Q: What does r²SCAN give for hexagonal La$_{3}$Mg$_{3}$Pt$_{2}$Cu in P-62m?
A: The 5d-projected local density of states at the Fermi level per eV per lanthanum atom is 1.03, the 4f-projected local density of states at the Fermi level per eV per lanthanum atom is 0.13, the 5d-projected local density of states at the Fermi level per eV per platinum atom is 0.14 and the 3d-projected local density of states at the Fermi level per eV per copper atom is 0.068.

Task: estimate the r²SCAN result for monoclinic Ca$_{4}$PtAu in C2/c.
Answer: 3d-projected local density of states at the Fermi level per eV per calcium atom 0.41, 5d-projected local density of states at the Fermi level per eV per platinum atom 0.10 and 5d-projected local density of states at the Fermi level per eV per gold atom 0.032

Task: estimate the r²SCAN result for La3Rh4Ga2Si2 in Immm.
Answer: 5d-projected local density of states at the Fermi level per eV per lanthanum atom 0.72, 4f-projected local density of states at the Fermi level per eV per lanthanum atom 0.086, 4d-projected local density of states at the Fermi level per eV per rhodium atom 0.35, 4s-projected local density of states at the Fermi level per eV per gallium atom 0.030, 4p-projected local density of states at the Fermi level per eV per gallium atom 0.82 and 3p-projected local density of states at the Fermi level per eV per silicon atom 0.25

Q: What does r²SCAN give for Zr2CoNi6 in C2/m?
A: The 4d-projected local density of states at the Fermi level per eV per zirconium atom is 0.70, the 3d-projected local density of states at the Fermi level per eV per cobalt atom is 1.07 and the 3d-projected local density of states at the Fermi level per eV per nickel atom is 0.66.

Q: What does r²SCAN give for Ca8MgGa2 in Immm?
A: The 3d-projected local density of states at the Fermi level per eV per calcium atom is 0.40, the 4s-projected local density of states at the Fermi level per eV per gallium atom is 0.011 and the 4p-projected local density of states at the Fermi level per eV per gallium atom is 0.32.

Task: estimate the r²SCAN result for Ir2TiGe in I4/mmm.
Answer: 5d-projected local density of states at the Fermi level per eV per iridium atom 0.11, 3d-projected local density of states at the Fermi level per eV per titanium atom 0.23, 4s-projected local density of states at the Fermi level per eV per germanium atom 0.010 and 4p-projected local density of states at the Fermi level per eV per germanium atom 0.077

Q: What does r²SCAN give for rhombohedral Sc$_{2}$PTe in R3m?
A: The 3d-projected local density of states at the Fermi level per eV per scandium atom is 0.92, the 3p-projected local density of states at the Fermi level per eV per phosphorus atom is 0.046, the 5s-projected local density of states at the Fermi level per eV per tellurium atom is 0.004 and the 5p-projected local density of states at the Fermi level per eV per tellurium atom is 0.048.

Q: What does r²SCAN give for tetragonal PdPt$_{15}$Zn$_{4}$ in P4/mmm?
A: The 4d-projected local density of states at the Fermi level per eV per palladium atom is 0.62, the 5d-projected local density of states at the Fermi level per eV per platinum atom is 0.85 and the 3d-projected local density of states at the Fermi level per eV per zinc atom is 0.014.

Q: What does r²SCAN give for tetragonal Nb$_{4}$NiB in P4/mcc?
A: The 4d-projected local density of states at the Fermi level per eV per niobium atom is 0.59, the 3d-projected local density of states at the Fermi level per eV per nickel atom is 0.42 and the 2p-projected local density of states at the Fermi level per eV per boron atom is 0.094.

Q: What does r²SCAN give for TiNbMn2 in P4/mmm?
A: The 3d-projected local density of states at the Fermi level per eV per titanium atom is 0.28, the 4d-projected local density of states at the Fermi level per eV per niobium atom is 0.19 and the 3d-projected local density of states at the Fermi level per eV per manganese atom is 0.59.

Task: estimate the r²SCAN result for hexagonal SrPd$_{3}$Al$_{2}$ in P6/mmm.
Answer: 4d-projected local density of states at the Fermi level per eV per strontium atom 0.17, 4d-projected local density of states at the Fermi level per eV per palladium atom 0.096 and 3p-projected local density of states at the Fermi level per eV per aluminum atom 0.28

Q: What does r²SCAN give for monoclinic La$_{3}$Sc$_{2}$S$_{7}$ in Cm?
A: The 5d-projected local density of states at the Fermi level per eV per lanthanum atom is 0.20, the 4f-projected local density of states at the Fermi level per eV per lanthanum atom is 0.048, the 3d-projected local density of states at the Fermi level per eV per scandium atom is 0.35 and the 3p-projected local density of states at the Fermi level per eV per sulfur atom is 0.016.